r2SCAN+rVV10 gives IrAc₆O₁₂ (R3̄, No. 148) a cell volume (hexagonal axes, 57 atoms) of 994.6 Å³.